Computed values

Within DFT (r2SCAN), ordered ZnSn0.5Si0.5As2 (space group No. 82) is found to have a heat capacity at constant volume (50 K) of 28.4 J/(mol K), a heat capacity at constant volume (100 K) of 58.8 J/(mol K), a heat capacity at constant volume (200 K) of 84.4 J/(mol K), a heat capacity at constant volume (298 K) of 92.0 J/(mol K), a heat capacity at constant volume (600 K) of 97.6 J/(mol K) and a heat capacity at constant volume (1000 K) of 99.2 J/(mol K).
Within r2SCAN+rVV10, Na2Al2TeS3 (space group C2) is found to have a heat capacity at constant volume (50 K) of 54.4 J/(mol K), a heat capacity at constant volume (100 K) of 107.2 J/(mol K), a heat capacity at constant volume (200 K) of 158.4 J/(mol K), a heat capacity at constant volume (298 K) of 177.6 J/(mol K), a heat capacity at constant volume (600 K) of 193.6 J/(mol K) and a heat capacity at constant volume (1000 K) of 197.6 J/(mol K).
Within DFT (r2SCAN), the Sr-Sn compound Sr2Sn (space group No. 62) is found to have a heat capacity at constant volume (50 K) of 43.8 J/(mol K), a heat capacity at constant volume (100 K) of 64.2 J/(mol K), a heat capacity at constant volume (200 K) of 72.0 J/(mol K), a heat capacity at constant volume (298 K) of 73.5 J/(mol K), a heat capacity at constant volume (600 K) of 74.4 J/(mol K) and a heat capacity at constant volume (1000 K) of 74.7 J/(mol K).
Within DFT (r2SCAN), BaCaSbF7 (space group P21/c) is found to have a heat capacity at constant volume (50 K) of 58 J/(mol K), a heat capacity at constant volume (100 K) of 129 J/(mol K), a heat capacity at constant volume (200 K) of 200 J/(mol K), a heat capacity at constant volume (298 K) of 224 J/(mol K), a heat capacity at constant volume (600 K) of 243 J/(mol K) and a heat capacity at constant volume (1000 K) of 247 J/(mol K).
Within DFT (r2SCAN), the tin vanadium sulfide SnV4S8 (space group No. 216) is found to have a heat capacity at constant volume (50 K) of 49 J/(mol K), a heat capacity at constant volume (100 K) of 144 J/(mol K), a heat capacity at constant volume (200 K) of 250 J/(mol K), a heat capacity at constant volume (298 K) of 286 J/(mol K), a heat capacity at constant volume (600 K) of 315 J/(mol K) and a heat capacity at constant volume (1000 K) of 321 J/(mol K).
Within DFT (r2SCAN), the calcium aluminum silicide Ca3Al2Si2 (space group No. 71) is found to have a heat capacity at constant volume (50 K) of 34.3 J/(mol K), a heat capacity at constant volume (100 K) of 94.5 J/(mol K), a heat capacity at constant volume (200 K) of 143.5 J/(mol K), a heat capacity at constant volume (298 K) of 158.9 J/(mol K), a heat capacity at constant volume (600 K) of 170.1 J/(mol K) and a heat capacity at constant volume (1000 K) of 172.9 J/(mol K).
Within DFT (r2SCAN), beta-silver aluminate (AgAlO2) is found to have a heat capacity at constant volume (50 K) of 21.2 J/(mol K), a heat capacity at constant volume (100 K) of 37.6 J/(mol K), a heat capacity at constant volume (200 K) of 60.8 J/(mol K), a heat capacity at constant volume (298 K) of 74.4 J/(mol K), a heat capacity at constant volume (600 K) of 91.2 J/(mol K) and a heat capacity at constant volume (1000 K) of 96.4 J/(mol K).
Within r2SCAN+rVV10, ordered Ge0.5Si0.5As0.5P0.5 (space group No. 156) is found to have a heat capacity at constant volume (50 K) of 9.6 J/(mol K), a heat capacity at constant volume (100 K) of 22.4 J/(mol K), a heat capacity at constant volume (200 K) of 37.6 J/(mol K), a heat capacity at constant volume (298 K) of 43.4 J/(mol K), a heat capacity at constant volume (600 K) of 48.0 J/(mol K) and a heat capacity at constant volume (1000 K) of 49.2 J/(mol K).